Simulation summary

| Formula | Symmetry | Functional | Result |
|---|---|---|---|
| Au₂P₃ | C2/m | PET-OMat-S (machine-learned potential) | unit cell volume (20 atoms) 387.2 Å³ |
| Ga₄NP₂As | Pmm2 | LDA | unit cell volume (Z = 1) 143.4 Å³ |
| β-SiC | - | RPBE | unit cell volume (Z = 4) 85.68 Å³ |
| InSnSe | R3̄m | r2SCAN+rVV10 | cell volume V (hexagonal axes, 18 atoms) 568.6 Å³ |
| Pb₂CrO₄ | P4₂/mbc | r²SCAN | cell volume (28 atoms) 434.8 Å³; volume per atom 15.53 Å³ |
| AgLaF₄ | I4/mcm | r²SCAN | conventional cell volume (24 atoms) 383.8 Å³; volume per atom 15.99 Å³ |
| NaAgF2 | R-3m | r²SCAN | unit cell volume (hexagonal axes) 179.5 Å³; number of formula units Z 3 |
| Li2O | Fm-3m | rigid-ion Morse (force field) | volume of the unit cell 98.82 Å³; number of atoms in the cell 12 |
| CuCdVO₄ | Cmcm | r²SCAN | unit-cell volume (Z = 4) 349.4 Å³ |
| PrCoSi | P4/nmm | r2SCAN+rVV10 | volume of the unit cell 114.9 Å³; number of atoms in the cell 6 |
| BaTiO₂S | Pm | LDA | unit cell volume 85.61 Å³; number of formula units Z 1 |
| Hf2B2C | R-3m | r²SCAN | unit cell volume (hexagonal axes) 164.2 Å³; number of formula units Z 3 |
| Sr2Y3Sn4 | P21/c | r²SCAN | volume of the conventional unit cell (Z = 2) 556.6 Å³ |
| NpHfC₂ | R3̄m | r²SCAN | unit cell volume (hexagonal axes) 168.4 Å³; number of formula units Z 3; volume per atom 14.03 Å³ |
| NaSr₂Pb₂B₃N₆ | Fmmm | SevenNet-l3i5 (machine-learned potential) | volume of the conventional unit cell 874.4 Å³; number of atoms in the cell 56 |
| VNbRh₆ | P4/mmm | HSE | cell volume (Z = 1) 109.8 Å³ |
| Ru3As7P5 | P1 | GGA-PBEsol | unit cell volume 259.5 Å³; number of formula units Z 1 |
| FePt₆Cu | Fm3̄m | r²SCAN | cell volume V 465.3 Å³; number of formula units Z 4; volume per atom 14.54 Å³ |
| SrAuAs | P63/mmc | r²SCAN | unit-cell volume (6 atoms) 148.7 Å³; volume per atom 24.78 Å³ |
| Ba₅Bi₂Te₂ | P2₁/c | r2SCAN+rVV10 | unit cell volume (18 atoms) 767.9 Å³; volume per atom 42.66 Å³ |
| CsInCuSe₂ | Cmme | GGA-PBEsol | cell volume 594.3 Å³; number of formula units Z 4 |
| C₁₂Cl₈N₄Se₂ | C2/m | rVV10 | conventional cell volume 895.4 Å³; number of formula units Z 2 |
| K2NiF4-type Ba₂ZrS₄ | - | r²SCAN | volume of the conventional unit cell 392.7 Å³; number of formula units Z 2; volume per atom 28.05 Å³ |
| CsSrI₃ | Pm3̄m | GGA-PBE | conventional cell volume 271.8 Å³; number of formula units Z 1 |